DFT results

## Y$_7$Ni$_2$TeSe in Imm2
MACE-MPA-0 (machine-learned potential) results
cell volume V: 563.4 Å³
number of formula units Z: 2

## Mo$_2$N in I4$_1$/amd
r2SCAN results
cell volume V (12 atoms): 143.5 Å³